DFT results

GaIn3IrSr (space group Pmma)
functional: r2SCAN
CIE 1976 lightness: 80
colour parameter a*: -3
CIE 1976 b* coordinate: -2
C* value in CIELAB color space: 3

Pa3PbRb4O12 (space group Im-3m)
functional: r2SCAN
CIE 1976 lightness: 40
colour parameter a*: 0.00
CIE 1976 b* coordinate: -12
C* value in CIELAB color space: 12

Ga2Fe4Mn2C (space group P4/mmm)
functional: r2SCAN
CIE 1976 lightness: 78
colour parameter a*: 0.00
CIE 1976 b* coordinate: 7
C* value in CIELAB color space: 7

Zn8Mg3Sc (space group P3m1)
functional: r2SCAN
CIE 1976 lightness: 85
colour parameter a*: 1
CIE 1976 b* coordinate: -2
C* value in CIELAB color space: 2

Zn5Ir6Ti (space group Immm)
functional: r2SCAN
CIE 1976 lightness: 75
colour parameter a*: 1
CIE 1976 b* coordinate: -3
C* value in CIELAB color space: 3

Ir4RhW5 (space group P4/mmm)
functional: r2SCAN
CIE 1976 lightness: 81
colour parameter a*: -1
CIE 1976 b* coordinate: -1
C* value in CIELAB color space: 1

AlVZr (space group P4mm)
functional: r2SCAN
CIE 1976 lightness: 79
colour parameter a*: 2
CIE 1976 b* coordinate: 1
C* value in CIELAB color space: 2

Ti6GeSi2 (space group P-62m)
functional: r2SCAN
CIE 1976 lightness: 74
colour parameter a*: 10
CIE 1976 b* coordinate: 2
C* value in CIELAB color space: 11

Ni6Mg2BC (space group Fm-3m)
functional: r2SCAN
CIE 1976 lightness: 76
colour parameter a*: -2
CIE 1976 b* coordinate: 9
C* value in CIELAB color space: 9

IrCaAs (space group I41md)
functional: r2SCAN
CIE 1976 lightness: 76
colour parameter a*: -3
CIE 1976 b* coordinate: 0.00
C* value in CIELAB color space: 3

GaNbCo2 (space group Fm-3m)
functional: r2SCAN
CIE 1976 lightness: 81
colour parameter a*: -1
CIE 1976 b* coordinate: -3
C* value in CIELAB color space: 3

La2PtCuGe2 (space group P-6m2)
functional: r2SCAN
CIE 1976 lightness: 68
colour parameter a*: 17
CIE 1976 b* coordinate: 3
C* value in CIELAB color space: 17

InPt6Sb (space group P4/mmm)
functional: r2SCAN
CIE 1976 lightness: 83
colour parameter a*: -3
CIE 1976 b* coordinate: 2
C* value in CIELAB color space: 3

AuCuCa2 (space group Amm2)
functional: r2SCAN
CIE 1976 lightness: 80
colour parameter a*: -5
CIE 1976 b* coordinate: 4
C* value in CIELAB color space: 6

Nb5GaP2 (space group I4/mcm)
functional: r2SCAN
CIE 1976 lightness: 78
colour parameter a*: 0.00
CIE 1976 b* coordinate: 5
C* value in CIELAB color space: 5

Bi4SnSc5 (space group I4/m)
functional: r2SCAN+rVV10
CIE 1976 lightness: 72
colour parameter a*: 0.00
CIE 1976 b* coordinate: -2
C* value in CIELAB color space: 2

L21 GaMnCo2
functional: r2SCAN
CIE 1976 lightness: 76
colour parameter a*: 0.00
CIE 1976 b* coordinate: -6
C* value in CIELAB color space: 6

Ga2Pt2PdAc (space group P-3m1)
functional: r2SCAN
CIE 1976 lightness: 80
colour parameter a*: -2
CIE 1976 b* coordinate: 5
C* value in CIELAB color space: 5

ZnCdPt2Li4 (space group P-4m2)
functional: r2SCAN
CIE 1976 lightness: 85
colour parameter a*: 2
CIE 1976 b* coordinate: 8
C* value in CIELAB color space: 8

AgCu3Ba4 (space group Pmm2)
functional: r2SCAN
CIE 1976 lightness: 78
colour parameter a*: 2
CIE 1976 b* coordinate: 12
C* value in CIELAB color space: 12

Rh7Y (space group Fm-3m)
functional: r2SCAN
CIE 1976 lightness: 90
colour parameter a*: 1
CIE 1976 b* coordinate: 4
C* value in CIELAB color space: 4

Ti3C2O (space group C2/m)
functional: r2SCAN
CIE 1976 lightness: 60
colour parameter a*: 6
CIE 1976 b* coordinate: -7
C* value in CIELAB color space: 10

ScMg3Ag4 (space group P4/mmm)
functional: r2SCAN
CIE 1976 lightness: 84
colour parameter a*: 2
CIE 1976 b* coordinate: -3
C* value in CIELAB color space: 3

Sn4Al3AgBa2 (space group P-4m2)
functional: r2SCAN
CIE 1976 lightness: 80
colour parameter a*: 0.00
CIE 1976 b* coordinate: -1
C* value in CIELAB color space: 1

Y3RhAg2 (space group P-3m1)
functional: r2SCAN
CIE 1976 lightness: 71
colour parameter a*: 5
CIE 1976 b* coordinate: 4
C* value in CIELAB color space: 7

La3IrAu2 (space group C2/m)
functional: r2SCAN
CIE 1976 lightness: 84
colour parameter a*: 5
CIE 1976 b* coordinate: 40
C* value in CIELAB color space: 40

tetragonal cerium dicarbide (space group I4/mmm)
functional: r2SCAN
CIE 1976 lightness: 76
colour parameter a*: 10
CIE 1976 b* coordinate: 1
C* value in CIELAB color space: 10

Hf8C5N3 (space group R-3m)
functional: r2SCAN
CIE 1976 lightness: 55
colour parameter a*: 8
CIE 1976 b* coordinate: -6
C* value in CIELAB color space: 10

PdNiLaGe2 (space group I-4m2)
functional: r2SCAN
CIE 1976 lightness: 72
colour parameter a*: -3
CIE 1976 b* coordinate: 1
C* value in CIELAB color space: 3

Ag2AuZn5 (space group I4/mmm)
functional: r2SCAN
CIE 1976 lightness: 87
colour parameter a*: 1
CIE 1976 b* coordinate: 3
C* value in CIELAB color space: 3

Ca2AgSn3 (space group Cm)
functional: r2SCAN
CIE 1976 lightness: 80
colour parameter a*: 0.00
CIE 1976 b* coordinate: -1
C* value in CIELAB color space: 1

InZn3Sr4 (space group I4/mmm)
functional: r2SCAN
CIE 1976 lightness: 83
colour parameter a*: -1
CIE 1976 b* coordinate: -2
C* value in CIELAB color space: 2